Task: estimate the DFT-r2SCAN result for cubic ordered Mg2Sn0.75Si0.25 (Pm-3m, #221).
Answer: shear modulus 39.4 GPa, Young's modulus 93.1 GPa, Poisson ratio 0.18, density 3.26 g/cm³, hydrostatic bulk modulus 48.8 GPa and universal anisotropy index 0.04